First-principles data

## C12H13NO6 (space group P-1, no. 2)
r2SCAN+rVV10 shifted to the HSE06 gap results
refractive index at long wavelengths: 1.72
electronic permittivity: 2.97
refractive index at 589 nm: 1.77
birefringence at long wavelengths: 0.387
birefringence at 589 nm: 0.435
Abbe number: 21

## RbHoMgCl6 (space group P-31c)
r2SCAN+rVV10 shifted to the HSE06 gap results
refractive index at long wavelengths: 1.63
electronic permittivity: 2.66
refractive index at 589 nm: 1.65
birefringence at long wavelengths: 0.012
birefringence at 589 nm: 0.013
Abbe number: 46

## Tl2LaNpS4 (space group P2/m)
r2SCAN+rVV10 shifted to the HSE06 gap results
refractive index at long wavelengths: 2.57
electronic permittivity: 6.60
refractive index at 589 nm: 2.85
birefringence at long wavelengths: 0.087
birefringence at 589 nm: 0.258
onset of direct absorption at 1 per μm: 2.22 eV

## Na2USnS4 (space group P2/m)
r2SCAN shifted to the HSE06 gap results
refractive index at long wavelengths: 2.51
electronic permittivity: 6.29
refractive index at 589 nm: 2.83
birefringence at long wavelengths: 0.338
birefringence at 589 nm: 0.566
onset of direct absorption at 1 per μm: 2.12 eV